## NaZnP [P4/nmm]
optB86b-vdW results
unit cell volume (Z = 2): 111.7 Å³

## Ga2Al2P3As [Amm2]
GFN1-xTB (tight binding) results
unit cell volume (16 atoms): 352.3 Å³

## BSi2P [I-42d]
PET-OMAD-S (machine-learned potential) results
unit cell volume: 240.7 Å³
number of formula units Z: 4

## WOF4 [I4]
r2SCAN+U+rVV10 results
unit cell volume: 158.0 Å³
number of formula units Z: 2
volume per atom: 13.17 Å³

## Cd7Sb2Te4 [P42/nmc]
r2SCAN+rVV10 results
unit cell volume: 855.7 Å³
number of atoms in the cell: 26

## CdZnO2 [I4_1/amd]
GGA-PBEsol results
unit cell volume: 183.7 Å³
number of formula units Z: 4

## Ru2Ir [Cmcm]
r²SCAN results
unit cell volume: 164.5 Å³
number of atoms in the cell: 12

## Li2PbSnO4 [P-6m2]
GGA-PBEsol results
unit cell volume: 114.3 Å³
number of formula units Z: 1

## Hg5(SO4)S4 [I-4]
r2SCAN+rVV10 results
unit cell volume (Z = 2): 551.3 Å³

## orthorhombic CuGeO3
r2SCAN+U+rVV10 results
unit cell volume (Z = 2): 116.4 Å³

## Pb2HgSSe2 [Cmc2_1]
HSE results
unit cell volume (Z = 4): 697.8 Å³

## Cu2VO3 [Pccm]
r2SCAN+U results
unit cell volume (24 atoms): 338.4 Å³

## CdSiO3 [R32]
MACE-MPA-0 (machine-learned potential) results
unit cell volume (hexagonal axes): 314.6 Å³
number of atoms in the cell: 30

## CsCuBrCl [Cmcm]
r2SCAN+rVV10 results
unit cell volume: 470.1 Å³
number of atoms in the cell: 16

## Hg7CdZn24S32 [Cm]
r2SCANh results
unit cell volume (Z = 2): 2683 Å³

## Zn5S4Se [R3m]
PW91 results
unit cell volume (hexagonal axes): 619.3 Å³
number of atoms in the cell: 30

## ZnHfO3 [Pnma]
OFR2 results
unit cell volume (Z = 4): 222.8 Å³

## K3Cd2RhO6 [C2/m]
r²SCAN results
unit cell volume (Z = 2): 342.5 Å³
volume per atom: 14.27 Å³

## Cs2ReH9 [P-62m]
r²SCAN results
unit cell volume: 569.5 Å³
number of formula units Z: 3
volume per atom: 15.82 Å³

## ZrW2 [Fd-3m]
r²SCAN results
unit cell volume (Z = 8): 444.5 Å³

## PdCo2PtGe2 [Amm2]
MACE-MPA-0 (machine-learned potential) results
unit cell volume: 165.9 Å³
number of atoms in the cell: 12

## LiCu3Cd6Ga4S14 [C2]
r²SCAN results
unit cell volume: 1210 Å³
number of atoms in the cell: 56

## CdGePAs [R3m]
GGA-PBEsol results
unit cell volume (hexagonal axes): 290.4 Å³
number of formula units Z: 3

## FeSi-type OsSi
GGA-PBE results
unit cell volume (8 atoms): 109.7 Å³

## Al4CO4 [Cmc21]
r²SCAN results
unit cell volume (36 atoms): 445.7 Å³
volume per atom: 12.38 Å³

## Sb2S2Te [I4/mmm]
r²SCAN results
unit cell volume: 256.8 Å³
number of formula units Z: 2

## NaMg3AlMo5O20 [P-1]
r²SCAN results
unit cell volume: 817.8 Å³
number of formula units Z: 2

## ScAuGe [F-43m]
LDA results
unit cell volume (Z = 4): 232.7 Å³

## Ba2Hg3Ga [Pmm2]
BEEF-vdW results
unit cell volume (6 atoms): 199.9 Å³

## Cs2KCoCl6 [Fm-3m]
GGA-PBE results
unit cell volume: 1210 Å³
number of formula units Z: 4
volume per atom: 30.26 Å³

## CdAl2O4 [Imma]
HSE results
unit cell volume (Z = 4): 294.6 Å³

## RbHgTlCl6 [P312]
GGA-PBEsol results
unit cell volume: 289.4 Å³
number of formula units Z: 1